Computed values

[r2SCAN+U] triclinic Co3Mg2O8 (P-1, #2): density = 4.66 g cm⁻³, ΔE vs. competing phases = 90 meV/atom
[PET-OMAD-S (machine-learned potential)] orthorhombic AgPSnS4 (Imma, #74): bulk elastic modulus = 69 GPa
[r2SCAN with HSE06 band edges] triclinic BaP8 (P-1, #2), Se substituting for P, Wyckoff 2i, at 0.1 0.38 0.67 in direct coordinates: zero-phonon energy for hole capture at a centre of charge 0 = 0.87 eV, Franck-Condon shift dFC for capture of a hole by a center of charge 0 = 0.43 eV, mean phonon energy Eph for capture of a hole by the 0 charge state = 23 meV, HR factor S, lower limit (h⁺ capture, charge state 0) = 19.1, classical energy barrier for hole capture by multiphonon emission at charge 0 = 0.11 eV, vertical emission energy for radiative hole capture by the 0 state = 0.43 eV
[r2SCAN with HSE06 band edges] sanmartinite (zinc tungstate), Cr substituting for Zn (remark: further charges may be stable): (4+/3+) thermodynamic transition level above the valence band edge = 0.48 eV, (4+/3+) thermodynamic transition level below the conduction band edge = 3.90 eV, (3+/2+) thermodynamic transition level above the valence band edge = 0.86 eV, (3+/2+) thermodynamic transition level below the conduction band edge = 3.53 eV, (2+/1+) thermodynamic transition level above the valence band edge = 1.26 eV, (2+/1+) thermodynamic transition level below the conduction band edge = 3.13 eV
[r2SCAN] tetragonal Pt3LaP (I4mm, #107): imaginary part of the interband dielectric function at 0.5 eV = 36, imaginary part of the interband dielectric function at 0.75 eV = 44, imaginary part of the interband dielectric function at 1 eV = 38, imaginary part of the interband dielectric function at 1.25 eV = 27, imaginary part of the interband dielectric function at 1.5 eV = 22, imaginary part of the interband dielectric function at 2 eV = 10
[r2SCAN with spin–orbit coupling] ullmannite-type IrSbSe: Seebeck coefficient at zero doping and 900 K with 1/τ(E) ∝ DOS(E) = 527 uV/K
[r2SCAN+U] tetragonal NpCs4F10 (I4/m, #87): saturation magnetisation μ_0M_s = 0.033 T
[r2SCAN+rVV10] CdSe (P3221): r2SCAN phonon thermal conductivity in the a direction at 300 K from Boltzmann transport theory = 0.70 W/(m K), lattice thermal conductivity along the b axis at 300 K (BTE, r2SCAN) = 0.70 W/(m K), κph ∥ c (300 K, BTE, r2SCAN) = 0.79 W/(m K), phonon mean free path at 50% cumulative lattice thermal conductivity at 300 K (BTE, r2SCAN) = 2.8 nm, isotopically pure average lattice thermal conductivity at 300 K (r2SCAN, BTE) = 0.73 W/(m K), fractional four-phonon contribution to the inverse lifetime of heat-carrying phonons at 300 K from Boltzmann transport theory at the r2SCAN level = 30.0 %; vs measured: CdSe (hexagonal, point group 6mm, P63mc): thermal conductivity 6.2 W/(m K) (single crystal, in the basal plane, 293 K), thermal conductivity 6.9 W/(m K) (single crystal, along c, 293 K)
[r2SCAN] hexagonal Ni3MgSi2 (P6/mmm, #191): unsigned quadrupole coupling constant (QCC) of Ni = 14.5 MHz, highest zero-field quadrupole resonance frequency of the Ni nuclei = 7.23 MHz, electric field gradient (EFG) Vzz at silicon nuclei = -5.89 ×10²¹ V/m², EFG asymmetry parameter η at the Si site = 0.00
[r2SCAN+U] trigonal TiNiTeO6 (P-31c, #163): vibrational contribution to the free energy at 50 K = 74 meV/atom, vibrational contribution to the free energy at 100 K = 73 meV/atom, vibrational contribution to the free energy at 200 K = 66 meV/atom, vibrational contribution to the free energy at 298 K = 52 meV/atom, vibrational contribution to the free energy at 600 K = -24 meV/atom, vibrational contribution to the free energy at 1000 K = -180 meV/atom
[r2SCAN+U] CaIrO3-type CoNaF3: root-mean-square displacement of fluorine atoms along a at 298 K = 0.100 angstrom, u_rms(F) along b at 298 K = 0.106 angstrom, root mean square atomic displacement (F, ∥ c, 298 K) = 0.109 angstrom
[r2SCAN+U] triclinic indium manganite (P-1, #2): energy above the convex hull = 55 meV/atom, density = 6.24 g cm⁻³
[r2SCAN with spin–orbit coupling] red lead (Pb3O4): undoped thermopower at 900 K with ∇T along a = -605 uV/K, undoped c-axis Seebeck coefficient at 900 K = -507 uV/K
[r2SCAN] PdRhTe (Pnma) (remark: metallic, and in good metals electrons carry most of the heat): Pugh ratio (K/G) = 4.25, longitudinal wave speed cL = 4.27 km/s, transverse wave speed cT = 1.80 km/s, Debye-averaged speed of sound = 2.04 km/s, Debye temperature θD = 231 K, κ_min = 0.63 W/(m K)
[r2SCAN] orthorhombic AuZr2C (Cmcm, #63): single-crystal elastic constant C44 = 68.5 GPa, single-crystal elastic constant C55 = 81.6 GPa, single-crystal elastic constant C66 = 16.5 GPa
[r2SCAN] cubic Al12IrSc4 (Im-3m, #229): plasma frequency ωp = 3.42 eV, rms Fermi velocity ⟨v_F²⟩^(1/2) = 5.43 ×10⁵ m/s, figure of merit ρ0λ = 24.0 ×10⁻¹⁶ Ω m²